{"formula": "rock salt InAs", "sg": "#225", "xc": "MS1", "conventional cell volume (Z = 4) [Å³]": 183.5}